DFT results

NbMoTiVSi4 (Pmm2) by PET-MAD-S 1.6 (machine-learned potential) (remark: doubtful: it relaxed to a cell whose proportions differ from the given one's by over 8%) -> cell volume V 116.4 Å³, number of formula units Z 1
MgTiCo2B8 (Amm2) by r2SCAN meta-GGA -> unit cell volume (24 atoms) 197.0 Å³
Mg2CdZnTeSO2 (Pm) by revTPSS (remark: doubtful: this method may have relaxed the cell to another structure than the given one) -> unit cell volume 145.1 Å³, number of atoms in the cell 8, volume per atom 18.13 Å³
CsGeCl3 (R3m) by DFT (PBEsol) -> cell volume V (hexagonal axes) 446.8 Å³, number of formula units Z 3
RuRh2Pt (I4/mmm) by PET-OMat-S (machine-learned potential) -> unit-cell volume (8 atoms) 114.6 Å³, volume per atom 14.32 Å³
Hf2VSi2 (P4/mbm) by r2SCAN meta-GGA -> volume of the unit cell 163.4 Å³, number of formula units Z 2
Cd4SeTe3 (R3m) by PBEsol+U -> cell volume V (hexagonal axes) 786.8 Å³, number of formula units Z 3
Pb2SnS3 (Imm2) by r2SCAN meta-GGA -> unit-cell volume (12 atoms) 315.3 Å³
HfRhSi2 (Pmn2_1) by TM -> unit-cell volume (Z = 2) 118.1 Å³
Pt2Pd2CoNi3 (C2/m) by PET-OMat-S (machine-learned potential) -> unit-cell volume (16 atoms) 212.1 Å³
Sn2STe (Cm) by mBEEF -> volume of the conventional unit cell 233.4 Å³, number of formula units Z 2
Ca3SeC3 (Cmmm) by r2SCAN meta-GGA -> cell volume 294.5 Å³, number of formula units Z 2
BaInAlF6 (P312) by PET-MAD-S 1.6 (machine-learned potential) -> unit cell volume 165.9 Å³, number of atoms in the cell 9
La6CuAu (I4/mmm) by r2SCAN meta-GGA -> cell volume V 509.6 Å³, number of atoms in the cell 16
Sn3TeSe5 (P31m) by DFT (PBEsol) -> unit-cell volume (Z = 1) 241.4 Å³
NaCuO (I4/mmm) by PW91 -> cell volume (Z = 8) 376.6 Å³, volume per atom 15.69 Å³
HgPaF7 (P2_1/m) by r2SCAN+rVV10 -> volume of the conventional unit cell (Z = 2) 242.6 Å³, volume per atom 13.48 Å³
CdAsI (P2_1/m) by rVV10 -> unit cell volume 208.3 Å³, number of atoms in the cell 6
Sr2CuNi2O5 (Cmmm) by PBE+U -> volume of the unit cell 269.6 Å³, number of atoms in the cell 20
CoGeO3 (C2/c) by r2SCAN+rVV10 -> unit-cell volume 434.4 Å³, number of atoms in the cell 40, volume per atom 10.86 Å³
ZrSiO4 (P2_1/c) by DFT (PBEsol) -> cell volume V 120.3 Å³, number of formula units Z 2
Na5CuAs2 (R-3m) by DFT (PBEsol) -> unit cell volume (hexagonal axes) 536.6 Å³, number of atoms in the cell 24
Na2CuP (Cmcm) by DFT (PBE) -> conventional cell volume (16 atoms) 319.4 Å³
TiTaNbAl9 (Fmm2) by RPBE -> volume of the unit cell 772.7 Å³, number of formula units Z 4, volume per atom 16.10 Å³
Ti3W (Immm) by AM05 -> cell volume 129.3 Å³, number of atoms in the cell 8, volume per atom 16.16 Å³
yellow-phase CsSnI3 by HSE06+D3 -> unit cell volume (20 atoms) 834.0 Å³
NaAgCdSeS (P3m1) by CHGNet 0.3.0 (machine-learned potential) -> unit-cell volume 236.9 Å³, number of atoms in the cell 10
ZnTl3AsSe4 (P1) by DFT (PBEsol) -> conventional cell volume 251.5 Å³, number of atoms in the cell 9
Zr2AgAuZn2 (P-6m2) by PET-MAD-S 1.6 (machine-learned potential) -> cell volume V (Z = 1) 107.3 Å³
Fe6Ni5Ga (Immm) by r2SCAN meta-GGA -> cell volume V 274.3 Å³, number of formula units Z 2
TaNb6Pd (Pm-3) by BLYP -> conventional cell volume (Z = 1) 149.9 Å³, volume per atom 18.73 Å³
Mo3CoB3 (Cmcm) by r2SCAN meta-GGA -> volume of the conventional unit cell (Z = 4) 285.0 Å³